Computed values

According to DFT (r2SCAN), La3PdC (C2/m) has a ρλ product along the least favorable axis of 37.4 ×10⁻¹⁶ Ω m².
According to DFT (r2SCAN), CoNi4Rh4 (I4/mmm) has a ρλ product along the least favorable axis of 8.16 ×10⁻¹⁶ Ω m² and a degree of transport spin polarisation of 39 %.